Computed values

When RuRh5Pd2 [#139] is calculated with r²SCAN, the wavelength (dip in reflectance) is 410 nm and the reflectance (dip in reflectance) is 75 %. When AsP [#12] is calculated with r²SCAN+rVV10, the elastic constant (C44) is 44.4 GPa, the elastic constant (C55) is 27.9 GPa, the elastic constant (C66) is 24.8 GPa, the elastic constant (C15) is -19.7 GPa, the elastic constant (C25) is -7.0 GPa and the elastic constant (C35) is -39.3 GPa. We ran r²SCAN+rVV10 on SrCa2AsCl3 [#123] and found that its electron effective mass is 0.55 electron masses. When stannum indium sulfide [#160] is calculated with r²SCAN, the field gradient Vzz (Sn) is 4.03 ×10²¹ V/m² and the field gradient's asymmetry (Sn) is 0.00. When ytterbium [#194] is calculated with r²SCAN (remark: elastically unstable), the density is 8.23 g/cm³. In experiments on Yb (fcc, Fm-3m), the density is 7 g/cm³. We ran r²SCAN on Zr2FeIr9 [P4/mmm] and found that its volume is 14.9 Å³ per atom. We ran r²SCAN+rVV10 on BaAg2Cl6 [#71] and found that its magnetic moment is 0.00 μB per atom. When ScPt3Al2 [#194] is calculated with r²SCAN, the interband ε2 (3 eV) is 12 and the interband ε2 (5 eV) is 10. We ran HSE on substitutional ruthenium on the copper site (Ru_{Cu}) in auricupride (AuCu3) (1 in 24) (remark: doubtful: it includes the strain energy of another functional's geometry) and found that its substitution energy is 1.59 eV. We ran r²SCAN on TiTcCoGe [#216] and found that its mean Bader basin volume (Ti) is 9.0 Å³, its mean Bader basin volume (Tc) is 16.7 Å³, its mean Bader basin volume (Co) is 12.8 Å³ and its mean Bader basin volume (Ge) is 14.0 Å³. When MnGa [#12] is calculated with r²SCAN, the mean Bader charge (Mn) is 0.31 e and the mean Bader charge (Ga) is -0.31 e. We ran r²SCAN on Cu2CdGeSe2S2 [#5] and found that its elastic constant (C44) is 38.5 GPa, its elastic constant (C55) is 23.5 GPa, its elastic constant (C66) is 39.0 GPa, its elastic constant (C15) is -11.6 GPa, its elastic constant (C25) is -0.7 GPa and its elastic constant (C35) is 7.4 GPa. When ZnSiSe3 [Cm] is calculated with HSE, the theoretical band gap is 1.36 eV. We ran r²SCAN on Sc2NiPt3Ga2 [#156] and found that its field gradient Vzz (Ni) is -5.71 ×10²¹ V/m², its field gradient's asymmetry (Ni) is 0.00, its quadrupole coupling size (Ni) is 22.4 MHz and its highest NQR line (Ni) is 11.2 MHz. When substitutional iron on the iridium site (Fe_{Ir}) in Ir2NiGa [#225] (1 in 16) is calculated with r²SCAN, the density of states within about 0.4 eV of the Fermi level is 0.548 states/eV per atom, the spin polarisation near the Fermi level is -45.83 %, the net spin moment of the cell is 17.1 μB and the largest spin moment on one atom is 3.041 μB. When Rb3MoBr6 [#14] is calculated with r²SCAN+U+rVV10, the mean Bader charge (Rb) is 0.85 e, the mean Bader charge (Mo) is 1.57 e and the mean Bader charge (Br) is -0.69 e. We ran r²SCAN+rVV10 on chromium disulfide [#166] and found that its layer net moment is 2.1 μB per formula unit, its layer thickness between outermost nuclei is 2.76 Å, its layer strain when freed is -6.3 %, its layer spacing in the crystal is 5.07 Å and its shortest contact between layers is 2.63 Å. When IrTi4Al5 [#123] is calculated with LDA, the density of states within about 0.2 eV of the Fermi level is 0.826 states/eV per atom. We ran r²SCAN on Sn2PbSiO8 [#65] (remark: without LO-TO splitting) and found that its highest zone-center phonon is 786 cm⁻¹. When substitutional chlorine on the oxygen site (Cl_{O}) in HT-clinoenstatite magnesium metasilicate (site 8f at 0.12 0.25 0.16, in the growth that favours it most) is calculated with r²SCAN with HSE06 band edges (remark: further charges may be stable), the formation energy with Fermi level in mid gap is 1.67 eV. When La2PdAg3Sn4 [#115] is calculated with r²SCAN, the volume is 24.2 Å³ per atom. We ran r²SCAN+rVV10 with HSE06 band edges on Pd(111) on WO3(010) (monoclinic tungsten trioxide structure) and found that its electron barrier is 0.130 eV. When Mo2Sb2O11 [#166] is calculated with HSE, the electronic permittivity is 3.41, the refractive index is 1.85, the birefringence is 0.081, the reflectance below the gap is 0.088 and the electronic polarisability is 23.9 Å³ per formula unit. When holes in TmAgSi [#189] is calculated with HSE, the Seebeck coefficient at 600 K (doping 1e+18 per cm³) is -17 μV/K, the Seebeck coefficient at 600 K (doping 1e+19 per cm³) is -17 μV/K, the Seebeck coefficient at 600 K (doping 1e+20 per cm³) is -11 μV/K and the Seebeck coefficient at 600 K (doping 1e+21 per cm³) is 48 μV/K. We ran TPSS on L10 VPt (-2% uniaxial strain along [001]) and found that its density of states within about 0.2 eV of the Fermi level is 0.702 states/eV per atom and its mean Fermi velocity is 4.429 10⁵ m/s. When substitutional fluorine on the oxygen site (F_{O}) in Sr2Zr3O8 [#12] (site 8j at 0.1 0.22 0.89) is calculated with r²SCAN with HSE06 band edges (remark: further charges may be stable), the transition level above valence band (+1/0) is 4.78 eV and the transition level below conduction band (+1/0) is 0.73 eV. When Sc5W2C7 [#65] is calculated with r²SCAN, the permittivity at 633 nm (ε1) is 8.6 and the permittivity at 633 nm (ε2) is 13. When CrNb2O6 [#15] (at 600 K) is calculated with r²SCAN+U, the frequency below which heat is carried in 100 nm grains (50%) is 78 cm-1 and the frequency below which heat is carried in 100 nm grains (90%) is 356 cm-1. We ran r²SCAN+rVV10 on Zr3SBr7 [P3m1] and found that its distance to the next valence band of its spin is 0.00 eV. We ran r²SCAN with HSE06 band edges on substitutional lithium on the zinc site (Li_{Zn}) in SrZn2(AsO4)2 [#14] (site 4e at 0.43 0.07 0.72, in the growth that favours it most) (remark: further charges may be stable) and found that its formation energy with Fermi level in mid gap is 0.89 eV. When MgO2 [Pa-3] is calculated with r²SCAN+U, the formation energy is -1.97 eV per atom. As measured, it has a formation enthalpy of -148.9 kcal/mol (298 K). We ran the Bethe-Salpeter equation (on r²SCAN's bands) on Ca7Ge4Cl28 [P-1] and found that its binding energy of the lowest singlet exciton by the Bethe-Salpeter equation is 1.979 eV, its height of the lowest singlet exciton above the lowest triplet is 858.3 meV, its best-polarised oscillator strength of the first bright exciton is 0.9 per nm³, its total oscillator strength of the first bright exciton is 0.31 per nm³, its separation of the lowest singlet from the first that isn't dark is 41 meV and its height of the first bright exciton above the lowest singlet is 93 meV.